Simulation summary

## Y3Ni3Cd2N2 (space group R-3m), at the lattice parameters of Y3Ni3Zn2N2
PBEsol+DMFT results
electronic specific-heat coefficient γ: 13.03 mJ/(mol K²)

## LuRuZn4 (space group F-43m)
PBEsol+DMFT results
electronic specific-heat coefficient γ: 12.594 mJ/(mol K²)